Compound; Method; Remark; Result
Fm-3m CaF2(111) deposited on P-3m1 Pr2O3(01-11), fit 2; r2SCAN+rVV10; -; "work of separation W_sep 1.07 J/m^2; shortest interatomic distance across the interface 2.26 Å; interface dipole potential step ΔV -0.328 eV"
Ir(001) on a SnO2(100) substrate; r2SCAN+rVV10; this method failed a lab check: a work of adhesion's change between two substrates; "work of separation W_sep 2.29 J/m^2; W_ad (capped at 2γ_metal) 2.29 J/m^2; angle of contact 111 °"